Simulation summary

Crystal	Symmetry	Case	Method	Remark	Lowest antisite pair formation energy [eV]
SmMnSi2	Cmcm	-	DFT (r2SCAN)	-	1.60
wurtz-stannite AgCd2GaS4	-	-	r²SCAN+rVV10	-	0.29
Zr3TlC2	P6_3/mmc	-	DFT (r2SCAN)	-	5.98
Os5As4S6	P2_1/c	elements: metals	DFT (r2SCAN)	-	4.98
SrCd2Sb2	P-3m1	elements: metals	r²SCAN+rVV10	-	2.27
GaHf6N3	P2_1/m	-	DFT (r2SCAN)	-	3.55
ZnIr2S4	Fd-3m	elements: metals	DFT (r2SCAN)	-	2.11
BaRh2Sb2	C2/c	elements: metals	r²SCAN+rVV10	another defect is cheaper	3.73
Cu2MgGeSe4	I-42m	-	hybrid DFT (HSE06)	-	0.29
SrMg9Ag2	I41/amd	-	DFT (r2SCAN)	-	0.34
Ba4HfTi3O12	I4mm	-	DFT (r2SCAN)	-	0.06
Zr2AlN	P63/mmc	-	DFT (r2SCAN)	-	2.92